Computed values

- Tl2CuRhBr6 (Fm-3m, no. 225): r2SCAN+rVV10 highest Br NQR frequency 162 MHz
- Sr2ZnMoO6 (Fm-3m, no. 225): r2SCAN highest O NQR frequency 0.352 MHz
- HgRh2S4 (Fd-3m): r2SCAN highest S NQR frequency 2.09 MHz